First-principles data

According to r2SCAN+rVV10, Gd₆NiTe₂ (space group P6̄2m, No. 189) has a vibrational entropy (50 K) of 72.9 J/(mol K), a vibrational entropy (100 K) of 184.5 J/(mol K), a vibrational entropy (200 K) of 327.6 J/(mol K), a vibrational entropy (298 K) of 414.0 J/(mol K), a vibrational entropy (600 K) of 569.7 J/(mol K) and a vibrational entropy (1000 K) of 684.0 J/(mol K).

Experimentally, SrCl2·6H2O (P321) has a standard entropy of 390.8 J/(mol K) for SrCl2(H2O)6 (298 K). According to r2SCAN+rVV10, SrCl2·6H2O (space group P321) has a vibrational entropy (50 K) of 32 J/(mol K), a vibrational entropy (100 K) of 103 J/(mol K), a vibrational entropy (200 K) of 237 J/(mol K), a vibrational entropy (298 K) of 346 J/(mol K), a vibrational entropy (600 K) of 580 J/(mol K) and a vibrational entropy (1000 K) of 779 J/(mol K).

According to DFT-r2SCAN, ZrFe₄Si₂ (space group Pnnm, No. 58) has a vibrational entropy (50 K) of 8.4 J/(mol K), a vibrational entropy (100 K) of 41.3 J/(mol K), a vibrational entropy (200 K) of 116.2 J/(mol K), a vibrational entropy (298 K) of 174.3 J/(mol K), a vibrational entropy (600 K) of 288.4 J/(mol K) and a vibrational entropy (1000 K) of 375.2 J/(mol K).

At the r2SCAN+rVV10 level, ordered Sb₂Se₀.₇₅S₂.₂₅ (space group P1̄, No. 2) shows a vibrational entropy (50 K) of 29.5 J/(mol K), a vibrational entropy (100 K) of 74.0 J/(mol K), a vibrational entropy (200 K) of 142.0 J/(mol K), a vibrational entropy (298 K) of 187.5 J/(mol K), a vibrational entropy (600 K) of 272.0 J/(mol K) and a vibrational entropy (1000 K) of 335.0 J/(mol K).

According to DFT-r2SCAN, SrLu2O4 (space group Cmcm) has a vibrational entropy (50 K) of 13.3 J/(mol K), a vibrational entropy (100 K) of 46.9 J/(mol K), a vibrational entropy (200 K) of 113.4 J/(mol K), a vibrational entropy (298 K) of 167.3 J/(mol K), a vibrational entropy (600 K) of 277.2 J/(mol K) and a vibrational entropy (1000 K) of 364.0 J/(mol K).

According to r2SCAN+U, ZnMnGeO₄ (space group Pnma, No. 62) has a vibrational entropy (50 K) of 9.1 J/(mol K), a vibrational entropy (100 K) of 37.1 J/(mol K), a vibrational entropy (200 K) of 96.6 J/(mol K), a vibrational entropy (298 K) of 146.3 J/(mol K), a vibrational entropy (600 K) of 252.0 J/(mol K) and a vibrational entropy (1000 K) of 336.7 J/(mol K).

According to r2SCAN+rVV10, BaLaCuTe₃ (space group Pnma, No. 62) has a vibrational entropy (50 K) of 52.2 J/(mol K), a vibrational entropy (100 K) of 126.6 J/(mol K), a vibrational entropy (200 K) of 221.4 J/(mol K), a vibrational entropy (298 K) of 279.0 J/(mol K), a vibrational entropy (600 K) of 382.8 J/(mol K) and a vibrational entropy (1000 K) of 459.0 J/(mol K).

At the DFT-r2SCAN level, Sr2In2O5 (space group C2/m) shows a vibrational entropy (50 K) of 15.3 J/(mol K), a vibrational entropy (100 K) of 58.5 J/(mol K), a vibrational entropy (200 K) of 146.7 J/(mol K), a vibrational entropy (298 K) of 217.8 J/(mol K), a vibrational entropy (600 K) of 360.0 J/(mol K) and a vibrational entropy (1000 K) of 471.6 J/(mol K).